Crystal; Symmetry; Case; measured; Method; E_vac − E_CBM [eV]
Rh2O3(II)-type Ga2O3; -; (010)-oriented surface, 10.0 Å thin film; Ga2O3 (C2/m): surface electron affinity = 4 eV; LDA; 5.96
RbKCaH4; I4mm; (100)-oriented surface, 6.6 Å thin film; -; LDA; 1.19
cubic Rb2TiF6; -; (111)-oriented surface, Rb termination above 3 F, from the bulk band edges; -; HSE06; 2.31
ScAlN2; -; (001) film, about 8 Å thick ({100} on the underlying cubic axes); -; PBEsol; 2.44